Simulation summary

When Tl3GaBr6 in Cmc21 is calculated with r²SCAN+rVV10, the occupation n_4p per Br atom is 5.3 and the occupied Br 4p band center relative to the valence band maximum is -1.86 eV.
When Ti₆PdBi₂ in P-62m is calculated with r²SCAN, the occupation n_6p per Bi atom is 3.8 and the EF-referenced center of mass of the occupied Bi 6p partial DOS is -3.83 eV.
We ran r²SCAN on WNi₁₂Zn₃ in P4/mmm and found that its occupation n_5d per W atom is 5.1, its EF-referenced center of mass of the occupied W 5d partial DOS is -4.01 eV, its occupation n_3d per Ni atom is 8.9, its EF-referenced center of mass of the occupied Ni 3d partial DOS is -2.03 eV, its occupation n_3d per Zn atom is 10 and its EF-referenced center of mass of the occupied Zn 3d partial DOS is -7.27 eV.
When W₃Se₂S₄ in P3m1 is calculated with r²SCAN+rVV10, the occupation n_5d per W atom is 4.9, the occupied W 5d band center relative to the valence band maximum is -3.65 eV, the occupation n_4p per Se atom is 4.2, the occupied Se 4p band center relative to the valence band maximum is -3.52 eV, the occupation n_3p per S atom is 4.3 and the occupied S 3p band center relative to the valence band maximum is -4.26 eV.
We ran r²SCAN on Ce₂SnH₂ in I4/mmm and found that its occupation n_5p per Sn atom is 2.8, its EF-referenced center of mass of the occupied Sn 5p partial DOS is -1.57 eV, its occupation n_1s per H atom is 1.1 and its EF-referenced center of mass of the occupied H 1s partial DOS is -4.71 eV.
When Ba₄ZnGa in P4/mmm is calculated with r²SCAN+rVV10, the occupation n_5p per Ba atom is 6.0, the EF-referenced center of mass of the occupied Ba 5p partial DOS is -14.27 eV, the occupation n_3d per Zn atom is 10, the EF-referenced center of mass of the occupied Zn 3d partial DOS is -7.13 eV, the occupation n_4s per Ga atom is 1.7 and the EF-referenced center of mass of the occupied Ga 4s partial DOS is -5.56 eV.
When La₆Co₂Au in Immm is calculated with r²SCAN, the occupation n_5d per La atom is 2.3, the EF-referenced center of mass of the occupied La 5d partial DOS is -1.48 eV, the occupation n_4f per La atom is 0.2, the EF-referenced center of mass of the occupied La 4f partial DOS is -1.26 eV, the occupation n_3d per Co atom is 7.9 and the EF-referenced center of mass of the occupied Co 3d partial DOS is -1.58 eV.
When Li₂Sr₃Mg₂Bi₄ in P-3m1 is calculated with r²SCAN+rVV10, the occupation n_6s per Bi atom is 1.8, the occupied Bi 6s band center relative to the valence band maximum is -10.36 eV, the occupation n_6p per Bi atom is 4.9 and the occupied Bi 6p band center relative to the valence band maximum is -1.75 eV.
When TlCaScCl₆ in P-31c is calculated with r²SCAN+rVV10, the occupation n_6s per Tl atom is 2.0, the occupied Tl 6s band center relative to the valence band maximum is -2.78 eV, the occupation n_6p per Tl atom is 0.7, the occupation n_3d per Sc atom is 1.5, the occupation n_3p per Cl atom is 5.6 and the occupied Cl 3p band center relative to the valence band maximum is -2.07 eV.
We ran r²SCAN on sodium dithiophosphate (Na₃PO₂S₂) in Pbca and found that its occupation n_3p per P atom is 1.7, its occupied P 3p band center relative to the valence band maximum is -5.98 eV, its occupation n_2p per O atom is 5.1, its occupied O 2p band center relative to the valence band maximum is -3.33 eV, its occupation n_3p per S atom is 4.9 and its occupied S 3p band center relative to the valence band maximum is -1.32 eV.
We ran r²SCAN+rVV10 on BiGaSe3 in P21/m and found that its occupation n_6s per Bi atom is 2.0, its occupied Bi 6s band center relative to the valence band maximum is -10.27 eV, its occupation n_6p per Bi atom is 2.3, its occupation n_4s per Ga atom is 1.0, its occupied Ga 4s band center relative to the valence band maximum is -7.32 eV and its occupation n_4p per Ga atom is 1.7.
When Ba3InHf2O9 in P-3m1 is calculated with r²SCAN, the occupation n_5d per Hf atom is 1.8, the EF-referenced center of mass of the occupied Hf 5d partial DOS is -2.59 eV, the occupation n_2p per O atom is 5.1 and the EF-referenced center of mass of the occupied O 2p partial DOS is -1.55 eV.
When ruarsite (RuAsS) in P2₁/c is calculated with r²SCAN, the occupation n_3p per S atom is 4.2 and the occupied S 3p band center relative to the valence band maximum is -4.64 eV.
When MgPdInSn in P3m1 is calculated with r²SCAN, the occupation n_5s per Sn atom is 1.5, the EF-referenced center of mass of the occupied Sn 5s partial DOS is -7.25 eV, the occupation n_5p per Sn atom is 2.9 and the EF-referenced center of mass of the occupied Sn 5p partial DOS is -2.67 eV.
When TiSnS₄ in C2/m is calculated with r²SCAN+rVV10, the occupation n_3d per Ti atom is 2.5, the EF-referenced center of mass of the occupied Ti 3d partial DOS is -2.87 eV, the occupation n_5s per Sn atom is 1.1, the EF-referenced center of mass of the occupied Sn 5s partial DOS is -8.37 eV, the occupation n_5p per Sn atom is 2.0 and the occupation n_3p per S atom is 4.6.
We ran r²SCAN+U on Sr₂NiTeO₆ in P2₁/c and found that its occupation n_2p per O atom is 5.2 and its occupied O 2p band center relative to the valence band maximum is -2.10 eV.